Task: estimate the r2SCAN meta-GGA result for Hf<sub>2</sub>Ni [I4/mcm, no. 140].
Answer: energy above hull 13 meV/atom, cohesive energy 6.11 eV/atom, states at Fermi level 0.65 per eV per atom, unenhanced Sommerfeld coefficient 4.56 mJ/(mol K²), density 12.98 g/cm³ and formation energy with spin-orbit coupling -0.328 eV/atom

Task: estimate the r2SCAN meta-GGA result for La<sub>3</sub>AlCrS<sub>7</sub> [P2<sub>1</sub>, no. 4].
Answer: isochoric heat capacity (50 K) 74 J/(mol K), isochoric heat capacity (100 K) 167 J/(mol K), isochoric heat capacity (200 K) 247 J/(mol K), isochoric heat capacity (298 K) 272 J/(mol K), isochoric heat capacity (600 K) 292 J/(mol K) and isochoric heat capacity (1000 K) 296 J/(mol K)

Task: estimate the r2SCAN meta-GGA result for NiAu<sub>8</sub>Zn<sub>2</sub> [C2/m, no. 12].
Answer: energy above hull 49 meV/atom, cohesive energy 3.24 eV/atom, states at Fermi level 0.37 per eV per atom, unenhanced Sommerfeld coefficient 9.5 mJ/(mol K²), density 16.38 g/cm³ and formation energy with spin-orbit coupling -0.070 eV/atom

Q: What does r2SCAN meta-GGA give for Y<sub>2</sub>Pt<sub>3</sub>AgGa<sub>4</sub> [P-4m2, no. 115]?
A: The energy above hull is 45 meV/atom, the cohesive energy is 4.84 eV/atom, the states at Fermi level is 0.48 per eV per atom, the unenhanced Sommerfeld coefficient is 11.4 mJ/(mol K²), the density is 10.23 g/cm³ and the formation energy with spin-orbit coupling is -0.881 eV/atom.

Task: estimate the r2SCAN meta-GGA result for Nb4SnB2S [P-6m2].
Answer: energy above hull 3 meV/atom, cohesive energy 6.30 eV/atom, states at Fermi level 0.37 per eV per atom, unenhanced Sommerfeld coefficient 6.96 mJ/(mol K²), density 7.36 g/cm³ and formation energy with spin-orbit coupling -0.760 eV/atom

Q: What does r2SCAN meta-GGA give for Tb3Ga5 [Pnma]?
A: The energy above hull is 25 meV/atom, the states at Fermi level is 0.46 per eV per atom, the unenhanced Sommerfeld coefficient is 8.64 mJ/(mol K²) and the density is 8.11 g/cm³.

Task: estimate the r2SCAN+rVV10 result for Ba(SCN)Cl·H<sub>2</sub>O [Pnma, no. 62].
Answer: isochoric heat capacity (50 K) 45.6 J/(mol K), isochoric heat capacity (100 K) 88.0 J/(mol K), isochoric heat capacity (200 K) 125.6 J/(mol K), isochoric heat capacity (298 K) 142.4 J/(mol K), isochoric heat capacity (600 K) 163.2 J/(mol K) and isochoric heat capacity (1000 K) 175.2 J/(mol K)

Q: What does r2SCAN meta-GGA give for LaMgSn [I4/mmm, no. 139]?
A: The energy above hull is 0.0 meV/atom, the cohesive energy is 3.67 eV/atom, the states at Fermi level is 0.54 per eV per atom, the unenhanced Sommerfeld coefficient is 3.84 mJ/(mol K²), the density is 5.38 g/cm³ and the formation energy with spin-orbit coupling is -0.710 eV/atom.

Task: estimate the r2SCAN+rVV10 result for Na<sub>8</sub>I<sub>3</sub>Br<sub>4</sub> [C2/m, no. 12].
Answer: energy above hull 75 meV/atom, cohesive energy 2.76 eV/atom, states at Fermi level 0.07 per eV per atom, unenhanced Sommerfeld coefficient 2.4 mJ/(mol K²), density 3.20 g/cm³ and formation energy with spin-orbit coupling -1.466 eV/atom

Task: estimate the r2SCAN, harmonic result for NaIrP [P4/nmm].
Answer: ratio of the lowest phonon gap's upper edge to its lower (1 if there is no gap) by r2SCAN 1.31, zero-point energy by r2SCAN 35.7 meV per atom and vibrational entropy at 298 K by r2SCAN 94.5 J/(mol K)

Q: What does r2SCAN meta-GGA give for CaAu<sub>4</sub>Zn<sub>6</sub> [P-6m2, no. 187]?
A: The energy above hull is 4 meV/atom, the cohesive energy is 2.60 eV/atom, the states at Fermi level is 0.34 per eV per atom, the unenhanced Sommerfeld coefficient is 8.7 mJ/(mol K²), the density is 10.38 g/cm³ and the formation energy with spin-orbit coupling is -0.379 eV/atom.

Q: What does PBEsol+DMFT give for NiCu [I4<sub>1</sub>/amd, no. 141]?
A: The electronic heat capacity coefficient γ is 8.006 mJ/(mol K²).